Calculated properties

r2SCAN meta-GGA gives LiAg(BF4)2 in P-3m1 a bandgap (r2SCAN, SOC not included) of 4.64 eV.
r2SCAN meta-GGA predicts that Na2YScTe4 in P2/m has a bandgap (r2SCAN, SOC not included) of 1.18 eV.
r2SCAN meta-GGA predicts that monoclinic C10H6N2S3 in No. 4 has a bandgap (r2SCAN, SOC not included) of 2.02 eV.
r2SCAN meta-GGA predicts that monoclinic Tl3KCs2Br6 in No. 12 has a bandgap (r2SCAN, SOC not included) of 3.68 eV.